Simulation summary

Formula; Space group; Theory; Total (electronic + ionic) dielectric constant; measured
LuBi₂O₄I; #123; r2SCAN meta-GGA; 24; -
fibrous red phosphorus (P); -; r2SCAN and r2SCAN+rVV10; 8; P (yellow, I-43m): static permittivity = 4.1 (298 K)
Ba₂SeH₂; #69; DFT (PBEsol); 13; -
beta-BiTaO₄; -; r2SCAN meta-GGA; 52; BiTaO4 (phase not stated): static permittivity = 43.5 (ceramic, at microwave frequency)
Cs₂Al₂SeS₃; #6; DFT (PBEsol); 8; -
CeHf₃O₈; #2; HSE06 hybrid DFT; 22; -
KLi₃GeO₄; #2; r2SCAN meta-GGA; 8; -
TlScSe₂; #166; r2SCAN and r2SCAN+rVV10; 26; -
BaSr2As2; P-3m1; r2SCAN meta-GGA; 15; -
Dy3CuSnS7; P63; r2SCAN meta-GGA; 15; -
KPt₂Se₃; #166; r2SCAN and r2SCAN+rVV10; 11; -
SrAl₄Sb₂O₁₂; #87; r2SCAN meta-GGA; 13; -